First-principles data

| Crystal | Symmetry | Functional | Result |
|---|---|---|---|
| La<sub>2</sub>CaTe<sub>3</sub> | P-3m1, #164 | DFT (PBEsol) | cell volume V (Z = 1) 192.7 Å³; volume per atom 32.12 Å³ |
| CuCo | P-3m1, #164 | MACE-MPA-0 (machine-learned potential) | cell volume V (4 atoms) 45.64 Å³; volume per atom 11.41 Å³ |
| Zr<sub>2</sub>Hf<sub>3</sub>N<sub>5</sub> | R-3m, #166 | DFT-LDA | cell volume V (hexagonal axes, 30 atoms) 339.6 Å³; volume per atom 11.32 Å³ |
| Zn<sub>3</sub>MgO<sub>4</sub> | R-3m, #166 | DFT (PBE) | cell volume V (hexagonal axes) 240.4 Å³; number of formula units Z 3 |
| Ni<sub>2</sub>Al | I4/mmm, #139 | PET-OMAD-S (machine-learned potential) | cell volume V (Z = 2) 67.34 Å³; volume per atom 11.22 Å³ |
| hexagonal WC | P-6m2 | r2SCAN meta-GGA | cell volume V (Z = 1) 20.90 Å³ |
| BeNaP | P4/nmm, #129 | r2SCAN meta-GGA | cell volume V (6 atoms) 94.26 Å³ |
| CuBaGe<sub>2</sub> | Cmcm, #63 | r2SCAN meta-GGA | cell volume V 363.4 Å³; number of formula units Z 4; volume per atom 22.71 Å³ |